At the r2SCAN level, TmPdZn [#189] shows a thulium 5d occupation number per atom of 2.2, an occupied Tm 5d band centre relative to EF of -2.54 eV, a palladium 4d occupation number per atom of 9.4, an occupied Pd 4d band centre relative to EF of -3.67 eV, a zinc 3d occupation number per atom of 10 and an occupied Zn 3d band centre relative to EF of -7.35 eV. At the r2SCAN level, Ca3LaP3 [#198] shows a lanthanum 5d occupation number per atom of 2.1, a lanthanum 4f occupation number per atom of 0.2, a La 4f-band center vs. VBM (occupied states) of -1.08 eV, a phosphorus 3p occupation number per atom of 4.6 and a P 3p-band center vs. VBM (occupied states) of -1.49 eV.